First-principles data

At the HSE06 level, a complex of gallium-site magnesium and a hydrogen interstitial defect in monoclinic Ga₂O₃ shows a total magnetisation (charge state +1) of 1 μ_B and a total magnetisation (charge state 0) of 0 μ_B.